Simulation summary

formula	space group	case	theory	hole mass (harmonic mean over directions) [m_e]
C₇H₅NO₅	P1̄	under biaxial strain of -1.5% in the (001) plane	N12	2.861